First-principles data

Task: estimate the r2SCAN meta-GGA result for SrCaRhP (Amm2).
Answer: color coordinate L* 72, CIELAB red-green coordinate a* 2, CIE b* -1 and chroma in the CIE L*a*b* colour space 3

Task: estimate the r2SCAN meta-GGA result for Rh6Zn2B (Fm-3m, No. 225).
Answer: color coordinate L* 86, CIELAB red-green coordinate a* 1, CIE b* 9 and chroma in the CIE L*a*b* colour space 9

Task: estimate the r2SCAN+rVV10 result for tin ditelluride (P63mc, No. 186).
Answer: color coordinate L* 71, CIELAB red-green coordinate a* -1, CIE b* 5 and chroma in the CIE L*a*b* colour space 5

Task: estimate the r2SCAN meta-GGA result for V2Ir9Pt (P4/mmm, No. 123).
Answer: color coordinate L* 87, CIELAB red-green coordinate a* 1, CIE b* -1 and chroma in the CIE L*a*b* colour space 1

Q: What does r2SCAN meta-GGA give for Zr2MoPt (P4/mmm, No. 123)?
A: The color coordinate L* is 80, the CIELAB red-green coordinate a* is -1, the CIE b* is -2 and the chroma in the CIE L*a*b* colour space is 2.

Task: estimate the r2SCAN meta-GGA result for TaAl3 (I4/mmm).
Answer: color coordinate L* 76, CIELAB red-green coordinate a* 5, CIE b* -1 and chroma in the CIE L*a*b* colour space 5

Q: What does r2SCAN meta-GGA give for Y2ScCu4Si4 (Immm, No. 71)?
A: The color coordinate L* is 75, the CIELAB red-green coordinate a* is 2, the CIE b* is 0.00 and the chroma in the CIE L*a*b* colour space is 2.

Q: What does r2SCAN meta-GGA give for CrMnFe2 (F-43m, No. 216)?
A: The color coordinate L* is 80, the CIELAB red-green coordinate a* is 5, the CIE b* is -1 and the chroma in the CIE L*a*b* colour space is 5.

Task: estimate the r2SCAN meta-GGA result for Sc4CSe2S (P2/m).
Answer: color coordinate L* 60, CIELAB red-green coordinate a* -4, CIE b* -2 and chroma in the CIE L*a*b* colour space 4

Q: What does r2SCAN meta-GGA give for Ba2Au3Sn (Pmm2, No. 25)?
A: The color coordinate L* is 71, the CIELAB red-green coordinate a* is 5, the CIE b* is -5 and the chroma in the CIE L*a*b* colour space is 7.

Task: estimate the r2SCAN meta-GGA result for LaPtGa3 (I-4m2, No. 119).
Answer: color coordinate L* 78, CIELAB red-green coordinate a* -3, CIE b* 1 and chroma in the CIE L*a*b* colour space 3

Task: estimate the r2SCAN meta-GGA result for Fe2MoAl (Fm-3m, No. 225).
Answer: color coordinate L* 79, CIELAB red-green coordinate a* 2, CIE b* -3 and chroma in the CIE L*a*b* colour space 4

Q: What does r2SCAN meta-GGA give for CaMgPt2Ga2 (P-3m1, No. 164)?
A: The color coordinate L* is 84, the CIELAB red-green coordinate a* is -9, the CIE b* is 17 and the chroma in the CIE L*a*b* colour space is 20.

Q: What does r2SCAN meta-GGA give for Sc6Co2Si (Immm, No. 71)?
A: The color coordinate L* is 78, the CIELAB red-green coordinate a* is 1, the CIE b* is 0.00 and the chroma in the CIE L*a*b* colour space is 1.

Q: What does r2SCAN meta-GGA give for YAu4Sn (P6/mmm, No. 191)?
A: The color coordinate L* is 88, the CIELAB red-green coordinate a* is 1, the CIE b* is 4 and the chroma in the CIE L*a*b* colour space is 4.

Task: estimate the r2SCAN meta-GGA result for Ti2NbRh2Al5 (P4/mbm, No. 127).
Answer: color coordinate L* 79, CIELAB red-green coordinate a* 1, CIE b* 6 and chroma in the CIE L*a*b* colour space 6

Task: estimate the r2SCAN+rVV10 result for CaIn2Sb (P4/mmm).
Answer: color coordinate L* 88, CIELAB red-green coordinate a* 1, CIE b* 4 and chroma in the CIE L*a*b* colour space 4

Task: estimate the r2SCAN meta-GGA result for SrHfPt2 (P4/mmm, No. 123).
Answer: color coordinate L* 77, CIELAB red-green coordinate a* -2, CIE b* 13 and chroma in the CIE L*a*b* colour space 13

Q: What does r2SCAN meta-GGA give for HfTaNb2C4 (P2/m, No. 10)?
A: The color coordinate L* is 67, the CIELAB red-green coordinate a* is 8, the CIE b* is 8 and the chroma in the CIE L*a*b* colour space is 12.

Task: estimate the r2SCAN meta-GGA result for ω-iron.
Answer: color coordinate L* 80, CIELAB red-green coordinate a* 0.00, CIE b* -1 and chroma in the CIE L*a*b* colour space 1

Task: estimate the r2SCAN meta-GGA result for V3Al (P4/mmm, No. 123).
Answer: color coordinate L* 79, CIELAB red-green coordinate a* 1, CIE b* 1 and chroma in the CIE L*a*b* colour space 1

Q: What does r2SCAN meta-GGA give for NiAl6Si2 (P-62m, No. 189)?
A: The color coordinate L* is 86, the CIELAB red-green coordinate a* is 0.00, the CIE b* is -3 and the chroma in the CIE L*a*b* colour space is 3.

Q: What does r2SCAN meta-GGA give for CaIn4Sn (Cmcm)?
A: The color coordinate L* is 93, the CIELAB red-green coordinate a* is 0.00, the CIE b* is 2 and the chroma in the CIE L*a*b* colour space is 2.

Q: What does r2SCAN meta-GGA give for Sr2Pt4Si3Sb (P-4m2, No. 115)?
A: The color coordinate L* is 80, the CIELAB red-green coordinate a* is 1, the CIE b* is 4 and the chroma in the CIE L*a*b* colour space is 4.

Q: What does r2SCAN meta-GGA give for Sr2Zn5Sn (Cmcm, No. 63)?
A: The color coordinate L* is 82, the CIELAB red-green coordinate a* is -4, the CIE b* is 7 and the chroma in the CIE L*a*b* colour space is 8.

Q: What does r2SCAN meta-GGA give for CaAg8Bi3 (P3m1, No. 156)?
A: The color coordinate L* is 83, the CIELAB red-green coordinate a* is -1, the CIE b* is 2 and the chroma in the CIE L*a*b* colour space is 2.

Task: estimate the r2SCAN meta-GGA result for Ca3Ni4Ga7 (C2/m, No. 12).
Answer: color coordinate L* 82, CIELAB red-green coordinate a* 0.00, CIE b* 4 and chroma in the CIE L*a*b* colour space 4

Q: What does r2SCAN meta-GGA give for LaPdPO (P4/nmm, No. 129)?
A: The color coordinate L* is 63, the CIELAB red-green coordinate a* is -11, the CIE b* is 1 and the chroma in the CIE L*a*b* colour space is 11.

Q: What does r2SCAN meta-GGA give for Sc3ZnC2 (P63/mmc, No. 194)?
A: The color coordinate L* is 77, the CIELAB red-green coordinate a* is -3, the CIE b* is 6 and the chroma in the CIE L*a*b* colour space is 7.

Task: estimate the r2SCAN meta-GGA result for V5W4Mo (P4/mmm).
Answer: color coordinate L* 80, CIELAB red-green coordinate a* 0.00, CIE b* 1 and chroma in the CIE L*a*b* colour space 1

Q: What does r2SCAN+rVV10 give for TmSb (Pm-3m)?
A: The color coordinate L* is 65, the CIELAB red-green coordinate a* is -8, the CIE b* is -11 and the chroma in the CIE L*a*b* colour space is 14.

Q: What does r2SCAN meta-GGA give for CaLaPtCu (Amm2, No. 38)?
A: The color coordinate L* is 73, the CIELAB red-green coordinate a* is 4, the CIE b* is 2 and the chroma in the CIE L*a*b* colour space is 4.